DFT results

rev-vdW-DF2 run on IF3 (space group P-1) (remark: doubtful: it relaxed to a cell whose proportions differ from the given one's by over 8%) finished: me* = 2.16 m0
r²SCAN+U run on pyrochlore Tl2Mn2O7 finished: me* = 0.23 m0
DFT-PBEsol run on Rb2Cs2Zn4As3P (space group Cm) finished: me* = 0.06 m0
r²SCAN+U run on Pr2NiO4 (space group Cmce) finished: me* = 0.87 m0
GAM run on BeHgMgTe3 (space group Imm2) finished: me* = 0.10 m0
r²SCAN+rVV10 run on C28H38Cl2Cu2N2P2PtS2 (space group P-1) finished: me* = 2.90 m0
r²SCAN+U run on CoV3(PO4)4 (space group P1) finished: me* = 5.50 m0
DFT-r2SCAN run on Sc2SiO4(CO3) (space group P-1) finished: me* = 4.60 m0
DFT-r2SCAN run on CsCrTeO6 (space group P312) finished: me* = 29.00 m0
r²SCAN+rVV10 run on Rb2Y2SeS3 (space group P3m1) finished: me* = 0.58 m0
DFT-PBEsol run on MgCdZnTe3 (space group P63mc) finished: me* = 0.10 m0
DFT-r2SCAN run on BaSO4 (space group Cmcm) finished: me* = 0.52 m0
optB88-vdW run on Sr2HfPtO6 (space group C2/m) (remark: doubtful) finished: me* = 0.50 m0
HISS run on ordered NbReS3.5Te0.5 (space group Pm), ε_[010] = +1.5%, uniaxial finished: me* = 0.90 m0
DFT-r2SCAN run on LiVO2(IO3)2 (space group P21/c) finished: me* = 3.90 m0
DFT-r2SCAN run on NaTlSeS2 (space group Cc) finished: me* = 0.39 m0
DFT-r2SCAN run on TiOF2 (space group C2221) finished: me* = 7.20 m0
DFT-r2SCAN run on CaIrAsO6 (space group P-31c) finished: me* = 9.30 m0
GAM run on In2Al5Sb7 (space group R3m) finished: me* = 0.03 m0
DFT-PBEsol run on OsTlBr6 (space group R-3m), +1.5% strain along [11-20], no Poisson relaxation (remark: doubtful) finished: me* = 1.09 m0
r²SCAN+U run on FeAmO3 (space group Pnma) finished: me* = 7.50 m0
vdW-DF3-opt1 run on B5PAs3Sb (space group R3m) finished: me* = 0.32 m0
rev-vdW-DF2 run on W3MoS8 (space group Imm2) (remark: doubtful) finished: me* = 0.58 m0
r²SCAN+U run on CaVMoO6 (space group Cc) finished: me* = 9.40 m0